First-principles data

CdTa2O6 (cadmium tantalum oxide) (Imm2)
functional: hybrid DFT (HSE06)
calculated band gap: 4.21 eV

AlGa7C6 (aluminum gallium carbide) (Pm)
functional: DFT (PBEsol)
remark: doubtful: it relaxed to a cell whose proportions differ from the given one's by over 8%
calculated band gap: 0.40 eV

Ce-Ru-Al compound CeRu2Al10 (Cmcm)
functional: DFT (r2SCAN)
calculated band gap: 0.00 eV
observed: CeRu2Al10 (phase not stated): optical gap = 0.04 eV (single crystal, 10 K, c-f hybridization gap, from shoulder or peak in optical conductivity, approximate, polarized optical reflectivity)

V2MoO8 (vanadium molybdenum oxide) (Cmm2)
functional: hybrid DFT (HSE06)
calculated band gap: 2.12 eV